* TbHoCl6 in C2: r²SCAN+rVV10 shifted to the HSE06 gap n(0) 1.74, electronic dielectric constant 3.01, real refractive index (589 nm) 1.76, optical anisotropy Δn in the long-wavelength limit 0.030, birefringence Δn at 589 nm 0.033, Abbe number 39
* HfTaMn in Imma: r2SCAN Drude plasma energy ħΩ_p 3.55 eV, root-mean-square Fermi velocity 3.26 ×10⁵ m/s, ρλ 13.9 ×10⁻¹⁶ Ω m², lowest free-carrier plasma energy 3.01 eV, maximum Drude plasma frequency 4.19 eV, figure of merit ρλ along the optimal transport axis 10.5 ×10⁻¹⁶ Ω m²
* AgAu₂Sn₄ in C2/m: r2SCAN Ag 4d electron count per atom (filled states) 9.7, occupied Ag 4d band centre relative to EF -5.53 eV, Au 5d electron count per atom (filled states) 9.6, occupied Au 5d band centre relative to EF -5.20 eV, Sn 5s electron count per atom (filled states) 1.7, occupied Sn 5s band centre relative to EF -7.05 eV
* Nb₆PtSb in Pm3̄: r2SCAN (remark: metallic, and in good metals electrons carry most of the heat) K/μ 2.84, longitudinal sound velocity vL 5.17 km/s, shear-wave speed cs 2.53 km/s, Debye sound velocity vD 2.84 km/s, θD 323 K, minimum lattice thermal conductivity κ_min 0.83 W/m·K
* indium monoselenide in Pnnm, interstitial H atom: r²SCAN+rVV10, against HSE06's band edges position of the defect's donor level below E_CBM 0.14 eV, defect acceptor level above the valence band edge 1.03 eV, deepest defect transition level, from the nearer of the VBM and CBM 0.14 eV, formation energy of interstitial H⁺ with the Fermi level at the valence band maximum 0.87 eV
* SiO₂/Si(001):La_Si, interface site, rough model, 1.69×10¹⁴ per cm²: r2SCAN (remark: energies inside the insulator are largely the cost of charging the slab; a lone dopant may differ; an idealized interface; this method failed its lab check) substitutional impurity energy on the oxygen site in the bulk region of SiO₂, referenced to the principal interface site 3.90 eV
* Ag₂CdGeTe₂Se₂ in C2, -1.5% biaxial strain in the (100) plane: PET-OMAD-S (machine-learned potential) (remark: without LO-TO splitting) highest-frequency Γ mode without LO–TO splitting 252 cm^-1
* Zr₄PdCu₃ in Cm: r2SCAN E_form -0.27 eV/atom
* Zr₂Co₂Ga in Immm: r2SCAN modulus of elasticity in shear 55.3 GPa, Young modulus 147 GPa, Poisson coefficient 0.33, ρ_calc 7.69 g/cm3, inverse volume compressibility 142 GPa, universal anisotropy index A^U 0.41
* ordered CoAlSi₀.₅Ge₀.₅ in P4/nmm, 2 + 2 superlattice: PBEsol V/N 13.4 Å³ per atom
* CsCeSn2Br8 in P-1: r²SCAN+U net spin moment 0.08 μB/atom
* CdZn4S3Se2 in R3m: MACE-MPA-0 (machine-learned potential) V/N 22.8 Å³ per atom
* copper sulfate in Pnma: r2SCAN K/μ 1.94, longitudinal sound velocity vL 5.53 km/s, shear-wave speed cs 3.05 km/s, Debye sound velocity vD 3.40 km/s, θD 451 K, minimum lattice thermal conductivity κ_min 1.3 W/m·K
* Hf₂MnCo₃ in P6₃/mmc, Zr incorporated on the Hf sublattice, 1 in 12: PBEsol (remark: not the ground state) density of states within about 0.4 eV of the Fermi energy 1.189 states/eV per atom, spin polarization near EF 1.24 %, net spin magnetisation per cell 2.322 μB, largest on-site spin moment 0.569 μB
* AgScS2 in P-3m1, electrons: r²SCAN + SOC (remark: The undoped crystal's own electrons and holes change the coefficient by 10 μV/K or more up to 10¹⁸ per cm³ at 900 K, and the second set's often at heavier doping and lower temperature too. Those values hang on the gap, and on giving electrons and holes the same relaxation time. r2SCAN usually makes a gap too narrow. HSE06 gives these bands a gap of 1.91 eV) peak relaxation-time-normalized power factor at 300 K 11 ×10¹⁰ W/(m K² s), peak relaxation-time-normalized power factor at 600 K 34 ×10¹⁰ W/(m K² s), peak relaxation-time-normalized power factor at 900 K 65 ×10¹⁰ W/(m K² s)
* Fe4Ir2AlSi in P-4m2: r²SCAN + SOC spin part of the magnetisation 1.25 T
* Nb₆Co₁₆Si₇ G phase(100) slab, terminated by a half layer of Si, with Nb beneath: r2SCAN vertical relaxation of surface silicon (negative towards the centre of the slab) -0.20 Å
* theta-alumina in C2/m, H–H defect pair (Hᵢ–Hᵢ): HSE06 M_tot (q = +2) 0 μB, M_tot (q = 0) 0 μB, M_tot (q = -2) 0 μB
* LiAtO₃ in P6₃: r²SCAN shifted to the HSE06 gap + SOC photon energy at which the direct absorption coefficient reaches 1 μm⁻¹ 3.38 eV, calculated absorption threshold measured from the band-gap energy 0.47 eV, photon energy at which the direct absorption coefficient reaches 10 μm⁻¹ 3.64 eV, direct optical absorption coefficient α at λ = 589 nm 0.00 per μm, maximum theoretical PV efficiency for a 0.5-micrometer-thick absorber (direct absorption only) 1.6 %
* ScIrCuAl in F4̄3m: r2SCAN Fermi-level density of states 0.53 per eV per atom
* MgAuZn₂ in I4/mmm: r2SCAN resistivity–mean free path product in the basal plane 12.25 10⁻¹⁶ Ω m², ρλ along the c-axis 16.37 10⁻¹⁶ Ω m²
* ordered Sr₀.₅Ca₀.₅Cu₂Si₂ in Cmmm: LDA density of states within about 0.4 eV of the Fermi energy 0.318 states/eV per atom, excess enthalpy over a mechanical mixture of I4/mmm SrCu₂Si₂ and I4/mmm CaCu₂Si₂ 5.117 meV/atom
* C7H16N2O9 in P21212: r²SCAN+rVV10 mean net atomic charge of C from Bader analysis 1.08 e, mean net atomic charge of H from Bader analysis 0.38 e, mean net atomic charge of O from Bader analysis -1.25 e, mean net atomic charge of N from Bader analysis -1.17 e
* TaVWRu in P4mm: MACE-MPA-0 (machine-learned potential) arithmetic mean of the Voigt and Reuss shear moduli 97.51 GPa, Hill-averaged Young's modulus 260.5 GPa, elastic tensor component C11 425.9 GPa, elastic tensor component C12 193.1 GPa, elastic tensor component C13 179.2 GPa, elastic tensor component C33 423.7 GPa